Computed values

When monoclinic ZnBeS₂ (Cm, #8) (evaluated at temperature T = 300 K) is calculated with r2SCAN, the intragranular κ_lat along the a axis (grain size 100 nm) is 5.4 W/mK, the b-axis κph within one 100 nm crystallite is 11 W/mK and the lattice contribution to the thermal conductivity along c within one grain of size 100 nm is 6.1 W/mK. When orthorhombic Sm(OH)₂Cl (Pnma, #62) (evaluated at temperature T = 300 K) is calculated with r2SCAN, the lattice contribution to the thermal conductivity along c within one grain of size 100 nm is 2.9 W/mK. When trigonal K₂PdF₆ (P3̄m1, #164) (evaluated at temperature T = 300 K) is calculated with r2SCAN, the intragranular κ_lat along the a axis (grain size 100 nm) is 1.0 W/mK, the b-axis κph within one 100 nm crystallite is 1.0 W/mK and the lattice contribution to the thermal conductivity along c within one grain of size 100 nm is 0.93 W/mK. We ran r2SCAN on hexagonal Sm₃AgSiS₇ (P6₃, #173) (evaluated at temperature T = 600 K) and found that its intragranular κ_lat along the a axis (grain size 100 nm) is 0.74 W/mK, its b-axis κph within one 100 nm crystallite is 0.74 W/mK and its lattice contribution to the thermal conductivity along c within one grain of size 100 nm is 1.5 W/mK. We ran r2SCAN on double perovskite Ca₂AlTaO₆ (evaluated at temperature T = 600 K) and found that its intragranular κ_lat along the a axis (grain size 100 nm) is 3.1 W/mK, its b-axis κph within one 100 nm crystallite is 2.9 W/mK and its lattice contribution to the thermal conductivity along c within one grain of size 100 nm is 3.0 W/mK. We ran r2SCAN on BaPr2ZnO5 (I4/mcm) (at 600 K) and found that its intragranular κ_lat along the a axis (grain size 100 nm) is 1.5 W/mK, its b-axis κph within one 100 nm crystallite is 1.5 W/mK and its lattice contribution to the thermal conductivity along c within one grain of size 100 nm is 1.6 W/mK. When Zn2Fe3RhO8 (R-3m) (at 300 K) is calculated with r2SCAN+U, the intragranular κ_lat along the a axis (grain size 100 nm) is 9.1 W/mK, the b-axis κph within one 100 nm crystallite is 9.1 W/mK and the lattice contribution to the thermal conductivity along c within one grain of size 100 nm is 8.9 W/mK. We ran r2SCAN+U on orthorhombic TmVO₃ (Pnma, #62) (evaluated at temperature T = 300 K) and found that its intragranular κ_lat along the a axis (grain size 100 nm) is 4.0 W/mK, its b-axis κph within one 100 nm crystallite is 3.9 W/mK and its lattice contribution to the thermal conductivity along c within one grain of size 100 nm is 3.9 W/mK.